DFT results

| Compound | Space group | System | Theory | Remark | Result |
|---|---|---|---|---|---|
| In3GaAs4 | P-4m2 | - | HSE06 | - | lowest zone-centre optic mode frequency (negative when imaginary) 50.91 cm⁻¹ |
| GaPSe₄ | P4̄2c, no. 112 | at 0.5 GPa | LDA | - | theoretical minimum direct band gap 1.598 eV |
| rock-salt CaSe | Fm-3m | - | r2SCAN+rVV10 | - | root-mean-square displacement of Ca along one axis at 298 K 0.095 Å; root-mean-square displacement of Se along one axis at 298 K 0.089 Å |
| Fd-3m Mg2GeO4(111) on I41/amd TbPO4(110) | - | - | r2SCAN+rVV10 with HSE06 band edges | 4f levels left out | valence band discontinuity ΔEv (positive if higher in Mg₂GeO₄) 0.0804 eV; conduction band discontinuity ΔEc (positive if higher in Mg₂GeO₄) -2.58 eV |